Simulation summary

| Compound | Symmetry | System | Functional | Result |
|---|---|---|---|---|
| InB3N3As | #160 | - | HSE06 | formation energy 0.03 eV/atom |
| Pt3Ni4Ge4 | P3m1 | +0.8% uniaxial strain along [0001] | PBEsol | density of states within about 0.4 eV of the Fermi level 0.463 states/eV per atom; energy relative to the unstrained cell 0.197 meV/atom; uniaxial stress, positive in tension 0.631 GPa |
| Cd7S2Se2Te3 | R3m | on the lattice of Hg7S2Se2Te3 | HSE06 | theoretical smallest direct gap 0.830 eV |
| GaVO2 | C2/m | - | r2SCAN+U | mean Bader basin volume (Ga) 15.7 Å³; mean Bader basin volume (V) 7.5 Å³; mean Bader basin volume (O) 11.4 Å³ |